With r2SCAN + SOC, we obtain for electrons in the conduction band of AlSr₂SiP in P2₁/m (remark: The undoped crystal's own electrons and holes change the coefficient by 10 μV/K or more up to 10¹⁹ per cm³ at 600 K and up to 10²⁰ at 900 K, and the second set's often at heavier doping and lower temperature too. Those values, of which some even have their sign reversed, hang on the gap, and on giving electrons and holes the same relaxation time. r2SCAN usually makes a gap too narrow. HSE06 gives these bands a gap of 0.73 eV) a (PF/τ)_max (300 K) of 15 ×10¹⁰ W/(m K² s), a (PF/τ)_max (600 K) of 32 ×10¹⁰ W/(m K² s) and a (PF/τ)_max (900 K) of 44 ×10¹⁰ W/(m K² s).
With r2SCAN + SOC, we obtain for electrons in the conduction band of indium orthoniobate in Pnc2 a (PF/τ)_max (300 K) of 22 ×10¹⁰ W/(m K² s), a (PF/τ)_max (600 K) of 28 ×10¹⁰ W/(m K² s) and a (PF/τ)_max (900 K) of 27 ×10¹⁰ W/(m K² s).
With HSE06 + SOC, we obtain for electrons in the conduction band of MgBa₂TeO₆ in Fm3̄m a (PF/τ)_max (300 K) of 2.5 ×10¹⁰ W/(m K² s), a (PF/τ)_max (600 K) of 6.8 ×10¹⁰ W/(m K² s) and a (PF/τ)_max (900 K) of 12 ×10¹⁰ W/(m K² s).
With HSE06 + SOC, we obtain for holes in Ba2GeO2S2 in P21/m a (PF/τ)_max (300 K) of 13 ×10¹⁰ W/(m K² s), a (PF/τ)_max (600 K) of 20 ×10¹⁰ W/(m K² s) and a (PF/τ)_max (900 K) of 25 ×10¹⁰ W/(m K² s).
With r2SCAN + SOC, we obtain for electrons in Cu2SO4 in Fddd a (PF/τ)_max (300 K) of 4.3 ×10¹⁰ W/(m K² s), a (PF/τ)_max (600 K) of 12 ×10¹⁰ W/(m K² s) and a (PF/τ)_max (900 K) of 21 ×10¹⁰ W/(m K² s).
With r2SCAN + SOC, we obtain for electrons in the conduction band of lead sulphate in Pnma a (PF/τ)_max (300 K) of 14 ×10¹⁰ W/(m K² s), a (PF/τ)_max (600 K) of 23 ×10¹⁰ W/(m K² s) and a (PF/τ)_max (900 K) of 27 ×10¹⁰ W/(m K² s).
Calculations on electrons in TaO2F in Imma with r2SCAN + SOC yield a (PF/τ)_max (300 K) of 14 ×10¹⁰ W/(m K² s), a (PF/τ)_max (600 K) of 47 ×10¹⁰ W/(m K² s) and a (PF/τ)_max (900 K) of 83 ×10¹⁰ W/(m K² s).
Calculations on holes in the valence band of AlSO₅H in C2/c with r2SCAN + SOC yield a (PF/τ)_max (300 K) of 18 ×10¹⁰ W/(m K² s), a (PF/τ)_max (600 K) of 29 ×10¹⁰ W/(m K² s) and a (PF/τ)_max (900 K) of 32 ×10¹⁰ W/(m K² s).
With r2SCAN + SOC, we obtain for electrons in the conduction band of arsenic(V) sulfide in Fdd2 a (PF/τ)_max (300 K) of 10 ×10¹⁰ W/(m K² s), a (PF/τ)_max (600 K) of 21 ×10¹⁰ W/(m K² s) and a (PF/τ)_max (900 K) of 27 ×10¹⁰ W/(m K² s).
With HSE06 + SOC, we obtain for electrons in the conduction band of Ba₄TeSe₃ in Pmmm a (PF/τ)_max (300 K) of 10 ×10¹⁰ W/(m K² s), a (PF/τ)_max (600 K) of 29 ×10¹⁰ W/(m K² s) and a (PF/τ)_max (900 K) of 51 ×10¹⁰ W/(m K² s).
With HSE06 + SOC, we obtain for electrons in the conduction band of Ba₆Ge₂NF in P2₁/c a (PF/τ)_max (300 K) of 5.0 ×10¹⁰ W/(m K² s), a (PF/τ)_max (600 K) of 14 ×10¹⁰ W/(m K² s) and a (PF/τ)_max (900 K) of 25 ×10¹⁰ W/(m K² s).
Calculations on electrons in the conduction band of palmierite (lead potassium sulfate) with r2SCAN + SOC yield a (PF/τ)_max (300 K) of 11 ×10¹⁰ W/(m K² s), a (PF/τ)_max (600 K) of 11 ×10¹⁰ W/(m K² s) and a (PF/τ)_max (900 K) of 9.0 ×10¹⁰ W/(m K² s).